orthorhombic CN2Nb3W (No. 44) / DFT (r2SCAN) (remark: doubtful: two programs disagree under PBEsol) / optical extinction coefficient at a wavelength of 589 nm 3.679
orthorhombic GaIn5P3Sb3 (No. 25) / hybrid DFT (HSE06) (remark: doubtful) / optical extinction coefficient at a wavelength of 589 nm 0.578